DFT results

crystal & symmetry & case & theory & mean phonon Γ/ω at 300 K (r2SCAN BTE, atomic mass of one species altered) [%] & Γ_4ph/Γ_total of heat-carrying phonons at 300 K (r2SCAN, BTE, mass of one element changed) [%] \\
\hline
Ca4Al6O12Te & I-43m & temperature: 300, mass of: Ca, mass: 112.4 & Boltzmann equation in r2SCAN, with Ca's mass set to 112.4 & 2.83 & 18.9 \\